Computed values

LiCuGa2Se4 (space group I-42m), Te substituting for Se, 5% Te; DD-RSH-CAM; calculated widest gap near the Fermi level: 2.015 eV; calculated gap between filled and empty levels: 2.015 eV